Computed values

Q: What does r2SCAN give for tetragonal NiCu2Be2 (space group No. 127)?
A: The net moment is 0.00 μB per formula unit.

Task: estimate the r2SCAN result for Sb4Te2Se (space group R-3m).
Answer: magnetic moment 0.00 μB per formula unit

Q: What does PBE give for orthorhombic Ti2Si (space group No. 62)?
A: The net moment per formula unit is 0.00 μB.

Task: estimate the MGGAC result for Ag2BaFeV2O8 (space group P-3m1) (remark: another spin order may be lower).
Answer: net magnetic moment 4.01 μB/formula unit

Task: estimate the r2SCAN+U result for monoclinic BiMnVO5 (space group No. 14) (remark: the magnetic order is undecided).
Answer: total magnetic moment 5.00 μB/formula unit

Task: estimate the HISS result for IrCo2 (space group P-6m2) (remark: not the ground state; doubtful: the run may have ended in a false, metastable or unconverged electronic or spin state).
Answer: net moment 4.75 μB per formula unit

Q: What does MS-B86bl give for trigonal Rb2LiMnH6 (space group No. 164)?
A: The net moment is 2.0 μB per formula unit.

Task: estimate the r2SCAN+rVV10 result for monoclinic Sc2Zr2OSe6 (space group No. 12).
Answer: net moment 0.00 μB/formula unit